## tetragonal CaMgZn2Al (No. 119), +1.5% biaxial strain in the (001) plane
DFT-r2SCAN results
εzz (z normal to the (001) plane): -1.471 %

## tetragonal Ag2InBS4 (No. 82), +2% biaxial strain in the (001) plane
DFT-r2SCAN results
εzz (z normal to the (001) plane): -2.934 %

## tetragonal CaIrSn (No. 129), -1.5% biaxial strain in the (001) plane
DFT-r2SCAN results
εzz (z normal to the (001) plane): 1.072 %

## tetragonal Mn4Fe2GeSi (No. 115), -1.2% biaxial strain in the (001) plane
DFT-PBEsol results
remark: doubtful
εzz (z normal to the (001) plane): 1.302 %

## tetragonal Mn8Co10NiPd (No. 139), -1.2% biaxial strain in the (001) plane
DFT-PBEsol results
εzz (z normal to the (001) plane): 1.522 %

## Ta4Rh (I4/m), +3% biaxial strain in the (001) plane
DFT-r2SCAN results
εzz (z normal to the (001) plane): -3.509 %

## tetragonal GaAl4N2P3 (No. 119), +0.8% biaxial strain in the (001) plane
DFT-r2SCAN results
εzz (z normal to the (001) plane): -0.967 %

## BeZn3Te4 (I-42m), +1% biaxial strain in the (001) plane
DFT-r2SCAN results
εzz (z normal to the (001) plane): -1.025 %

## monoclinic ZnN6 (No. 5), -2.4% biaxial strain in the (001) plane
DFT-r2SCAN results
εzz (z normal to the (001) plane): 1.700 %